Computed values

ScTiCoRu [P4mm]
functional: r2SCAN
average QTAIM charge of Sc: 1.47 e
average QTAIM charge of Ti: 1.38 e
average QTAIM charge of Co: -1.27 e
average QTAIM charge of Ru: -1.58 e

CsLiUCl5 (cesium lithium uranium chloride) [C2/c]
functional: r²SCAN+U
average QTAIM charge of Cs: 0.89 e
average QTAIM charge of Li: 0.91 e
average QTAIM charge of U: 2.15 e
average QTAIM charge of Cl: -0.79 e

CuMnFeO4 [P4122]
functional: r²SCAN+U
average QTAIM charge of Cu: 0.87 e
average QTAIM charge of Mn: 1.95 e
average QTAIM charge of Fe: 1.89 e
average QTAIM charge of O: -1.18 e

K4Ce3VO8 [R-3m]
functional: r²SCAN+U
average QTAIM charge of K: 0.81 e
average QTAIM charge of Ce: 2.13 e
average QTAIM charge of V: 1.51 e
average QTAIM charge of O: -1.39 e

SrEuZnTe3 [Cmcm]
functional: r²SCAN+rVV10
average QTAIM charge of Sr: 1.50 e
average QTAIM charge of Eu: 1.39 e
average QTAIM charge of Zn: 0.49 e
average QTAIM charge of Te: -1.13 e

Y-Rh-Pd compound YRhPd4 [Cmmm]
functional: r2SCAN
average QTAIM charge of Y: 1.90 e
average QTAIM charge of Rh: -0.29 e
average QTAIM charge of Pd: -0.40 e

CsEu2Cl5 [I4/mcm]
functional: r²SCAN+rVV10
average QTAIM charge of Cs: 0.87 e
average QTAIM charge of Eu: 1.57 e
average QTAIM charge of Cl: -0.80 e

Sr2Cu2NpS5 (strontium copper neptunium sulfide) [C2/m]
functional: r2SCAN
average QTAIM charge of Sr: 1.55 e
average QTAIM charge of Cu: 0.47 e
average QTAIM charge of Np: 1.95 e
average QTAIM charge of S: -1.20 e

Sr4SnN4 (strontium tin nitride) [P-1]
functional: r2SCAN
average QTAIM charge of Sr: 1.43 e
average QTAIM charge of Sn: 1.66 e
average QTAIM charge of N: -1.84 e

Y-Mg-Rh compound Y9Mg5Rh4 [P4/mmm]
functional: r2SCAN
average QTAIM charge of Y: 1.33 e
average QTAIM charge of Mg: -0.30 e
average QTAIM charge of Rh: -2.61 e

RbAuPSeS2 [C2/m]
functional: r²SCAN+rVV10
average QTAIM charge of Rb: 0.83 e
average QTAIM charge of Au: 0.11 e
average QTAIM charge of P: 0.85 e
average QTAIM charge of Se: -0.51 e
average QTAIM charge of S: -0.64 e

chalcopyrite CdSnSb2
functional: r²SCAN+rVV10
average QTAIM charge of Cd: 0.33 e
average QTAIM charge of Sn: 0.39 e
average QTAIM charge of Sb: -0.36 e

AgTiF5 (silver titanium fluoride) [C2/c]
functional: r2SCAN
average QTAIM charge of Ag: 0.88 e
average QTAIM charge of Ti: 2.53 e
average QTAIM charge of F: -0.68 e

Sc-Mg-In compound ScMg2In4 [Cmmm]
functional: r2SCAN
average QTAIM charge of Sc: 1.35 e
average QTAIM charge of Mg: 1.42 e
average QTAIM charge of In: -1.05 e

Li4PaHf3S8 (lithium protactinium hafnium sulfide) [R-3m]
functional: r2SCAN
average QTAIM charge of Li: 0.91 e
average QTAIM charge of Pa: 1.99 e
average QTAIM charge of Hf: 1.93 e
average QTAIM charge of S: -1.43 e

Fe2RhPd3 [Cmmm]
functional: r2SCAN
average QTAIM charge of Fe: 0.75 e
average QTAIM charge of Rh: -0.30 e
average QTAIM charge of Pd: -0.40 e

K2UB2O7 [C2/c]
functional: r2SCAN
average QTAIM charge of K: 0.88 e
average QTAIM charge of U: 3.07 e
average QTAIM charge of B: 2.42 e
average QTAIM charge of O: -1.38 e

Cs3Bi2ScS6 [C2/m]
functional: r²SCAN+rVV10
average QTAIM charge of Cs: 0.78 e
average QTAIM charge of Bi: 1.38 e
average QTAIM charge of Sc: 1.90 e
average QTAIM charge of S: -1.17 e

Cs-Ga-Sn compound Cs3GaSn4 [Pmmn]
functional: r2SCAN
average QTAIM charge of Cs: 0.70 e
average QTAIM charge of Ga: -0.28 e
average QTAIM charge of Sn: -0.45 e

AgNiInF6 (silver nickel indium fluoride) [P-31c]
functional: r²SCAN+U
average QTAIM charge of Ag: 0.84 e
average QTAIM charge of Ni: 1.49 e
average QTAIM charge of In: 2.18 e
average QTAIM charge of F: -0.75 e

Hf6RuRh5 [Cmmm]
functional: r2SCAN
average QTAIM charge of Hf: 1.60 e
average QTAIM charge of Ru: -1.61 e
average QTAIM charge of Rh: -1.60 e

K3Be2PaO6 (potassium beryllium protactinium oxide) [P-3m1]
functional: r2SCAN
average QTAIM charge of K: 0.84 e
average QTAIM charge of Be: 1.74 e
average QTAIM charge of Pa: 2.96 e
average QTAIM charge of O: -1.49 e

Nb7Te6 (niobium telluride) [P-1]
functional: r2SCAN
average QTAIM charge of Nb: 0.73 e
average QTAIM charge of Te: -0.85 e

EuZrS3 (europium zirconium sulfide) [Pnma]
functional: r2SCAN
average QTAIM charge of Eu: 1.60 e
average QTAIM charge of Zr: 2.17 e
average QTAIM charge of S: -1.26 e